With r2SCAN + SOC, we obtain for electrons in rhombohedral BaBiO3 (space group R-3) (remark: The undoped crystal's own electrons and holes change the coefficient by 10 μV/K or more up to 10¹⁸ per cm³ at 300 K, up to 10¹⁹ at 600 K and up to 10²⁰ at 900 K, and the second set's often at heavier doping and lower temperature too. Those values hang on the gap, and on giving electrons and holes the same relaxation time. r2SCAN usually makes a gap too narrow. HSE06 gives these bands a gap of 0.67 eV) a S (600 K, doping 1e+18 cm⁻³) of -103 uV/K, a S (600 K, doping 1e+19 cm⁻³) of -202 uV/K, a S (600 K, doping 1e+20 cm⁻³) of -144 uV/K and a S (600 K, doping 1e+21 cm⁻³) of -47 uV/K. Calculations on electrons in Zn2SnSiAs4 (space group I-4) with HSE06 + SOC yield a S (600 K, doping 1e+18 cm⁻³) of -379 uV/K, a S (600 K, doping 1e+19 cm⁻³) of -227 uV/K and a S (600 K, doping 1e+20 cm⁻³) of -136 uV/K. Calculations on mobile electrons in NaI·2H2O (space group P-1) with r2SCAN + SOC yield a S (600 K, doping 1e+18 cm⁻³) of -464 uV/K, a S (600 K, doping 1e+19 cm⁻³) of -269 uV/K and a S (600 K, doping 1e+20 cm⁻³) of -104 uV/K. With r2SCAN + SOC, we obtain for p-type carriers in YP7 (space group P2_1/c) (remark: The undoped crystal's own electrons and holes change the coefficient by 10 μV/K or more up to 10¹⁸ per cm³ at 600 K and up to 10¹⁹ at 900 K, and the second set's often at heavier doping and lower temperature too. Those values, of which some even have their sign reversed, hang on the gap, and on giving electrons and holes the same relaxation time. r2SCAN usually makes a gap too narrow. HSE06 gives these bands a gap of 1.14 eV) a S (600 K, doping 1e+18 cm⁻³) of 631 uV/K, a S (600 K, doping 1e+19 cm⁻³) of 465 uV/K, a S (600 K, doping 1e+20 cm⁻³) of 269 uV/K and a S (600 K, doping 1e+21 cm⁻³) of 91 uV/K. With HSE06 + SOC, we obtain for mobile electrons in monoclinic Y2MoO6 (remark: The electrons are so heavy that they may hop rather than move in bands, which the calculation assumes) a S (600 K, doping 1e+18 cm⁻³) of -805 uV/K, a S (600 K, doping 1e+19 cm⁻³) of -606 uV/K, a S (600 K, doping 1e+20 cm⁻³) of -408 uV/K and a S (600 K, doping 1e+21 cm⁻³) of -207 uV/K. With r2SCAN + SOC, we obtain for mobile electrons in Sr2BiV3O11 (space group P-1) (remark: The electrons are so heavy that they may hop rather than move in bands, which the calculation assumes) a S (600 K, doping 1e+18 cm⁻³) of -766 uV/K, a S (600 K, doping 1e+19 cm⁻³) of -567 uV/K, a S (600 K, doping 1e+20 cm⁻³) of -368 uV/K and a S (600 K, doping 1e+21 cm⁻³) of -165 uV/K. Calculations on p-type carriers in barium diuranate (space group I4_1/amd) with r2SCAN + SOC (remark: The holes are so heavy that they may hop rather than move in bands, which the calculation assumes) yield a S (600 K, doping 1e+18 cm⁻³) of 828 uV/K, a S (600 K, doping 1e+19 cm⁻³) of 630 uV/K, a S (600 K, doping 1e+20 cm⁻³) of 431 uV/K and a S (600 K, doping 1e+21 cm⁻³) of 232 uV/K. Calculations on electrons in TlH5P2O8 (space group C2/c) with HSE06 + SOC yield a S (600 K, doping 1e+18 cm⁻³) of -718 uV/K, a S (600 K, doping 1e+19 cm⁻³) of -520 uV/K, a S (600 K, doping 1e+20 cm⁻³) of -323 uV/K and a S (600 K, doping 1e+21 cm⁻³) of -136 uV/K. Calculations on holes in La(CN2)F (space group Cmcm) with r2SCAN + SOC yield a S (600 K, doping 1e+18 cm⁻³) of 588 uV/K, a S (600 K, doping 1e+19 cm⁻³) of 391 uV/K, a S (600 K, doping 1e+20 cm⁻³) of 202 uV/K and a S (600 K, doping 1e+21 cm⁻³) of 68 uV/K. With r2SCAN + SOC, we obtain for mobile electrons in LaScS3 (space group Pnma) a S (600 K, doping 1e+18 cm⁻³) of -710 uV/K, a S (600 K, doping 1e+19 cm⁻³) of -513 uV/K, a S (600 K, doping 1e+20 cm⁻³) of -320 uV/K and a S (600 K, doping 1e+21 cm⁻³) of -147 uV/K. Calculations on p-type carriers in delafossite SmCuO2 with r2SCAN + SOC yield a S (600 K, doping 1e+18 cm⁻³) of 876 uV/K, a S (600 K, doping 1e+19 cm⁻³) of 678 uV/K, a S (600 K, doping 1e+20 cm⁻³) of 480 uV/K and a S (600 K, doping 1e+21 cm⁻³) of 288 uV/K. With r2SCAN + SOC, we obtain for holes in KMgBi (space group P4/nmm) (remark: The undoped crystal's own electrons and holes change the coefficient by 10 μV/K or more up to 10¹⁸ per cm³ at 600 K and up to 10¹⁹ at 900 K, and the second set's often at heavier doping and lower temperature too. Those values, of which some even have their sign reversed, hang on the gap, and on giving electrons and holes the same relaxation time. r2SCAN usually makes a gap too narrow. HSE06 gives these bands a gap of 0.46 eV) a S (600 K, doping 1e+18 cm⁻³) of 475 uV/K, a S (600 K, doping 1e+19 cm⁻³) of 322 uV/K, a S (600 K, doping 1e+20 cm⁻³) of 137 uV/K and a S (600 K, doping 1e+21 cm⁻³) of 60 uV/K. Calculations on mobile electrons in BaSr3Si2 (space group Pmc2_1) with r2SCAN + SOC (remark: The undoped crystal's own electrons and holes change the coefficient by 10 μV/K or more up to 10¹⁸ per cm³ at 600 K and up to 10¹⁹ at 900 K, and the second set's often at heavier doping and lower temperature too. Those values hang on the gap, and on giving electrons and holes the same relaxation time. r2SCAN usually makes a gap too narrow. HSE06 gives these bands a gap of 0.56 eV) yield a S (600 K, doping 1e+18 cm⁻³) of -248 uV/K, a S (600 K, doping 1e+19 cm⁻³) of -234 uV/K and a S (600 K, doping 1e+20 cm⁻³) of -95 uV/K. Calculations on electrons in KLaO2 (space group R-3m) with r2SCAN + SOC yield a S (600 K, doping 1e+18 cm⁻³) of -665 uV/K, a S (600 K, doping 1e+19 cm⁻³) of -467 uV/K, a S (600 K, doping 1e+20 cm⁻³) of -272 uV/K and a S (600 K, doping 1e+21 cm⁻³) of -107 uV/K. Calculations on holes in CdGa4Sb4S (space group R3m) with r2SCAN + SOC (remark: The undoped crystal's own electrons and holes change the coefficient by 10 μV/K or more up to 10¹⁸ per cm³ at 600 K and up to 10¹⁹ at 900 K, and the second set's often at heavier doping and lower temperature too. Those values, of which some even have their sign reversed, hang on the gap, and on giving electrons and holes the same relaxation time. r2SCAN usually makes a gap too narrow. HSE06 gives these bands a gap of 0.55 eV) yield a S (600 K, doping 1e+18 cm⁻³) of 184 uV/K, a S (600 K, doping 1e+19 cm⁻³) of 196 uV/K and a S (600 K, doping 1e+20 cm⁻³) of 85 uV/K. With r2SCAN + SOC, we obtain for p-type carriers in Au3SnP7 (space group P2_1/m) (remark: The undoped crystal's own electrons and holes change the coefficient by 10 μV/K or more up to 10¹⁹ per cm³ at 300 K, up to 10²⁰ at 600 K and up to 10²⁰ at 900 K, and the second set's often at heavier doping and lower temperature too. Those values, of which some even have their sign reversed, hang on the gap, and on giving electrons and holes the same relaxation time. r2SCAN usually makes a gap too narrow. HSE06 gives these bands a gap of 0.47 eV) a S (600 K, doping 1e+18 cm⁻³) of -19 uV/K, a S (600 K, doping 1e+19 cm⁻³) of 66 uV/K, a S (600 K, doping 1e+20 cm⁻³) of 177 uV/K and a S (600 K, doping 1e+21 cm⁻³) of 48 uV/K.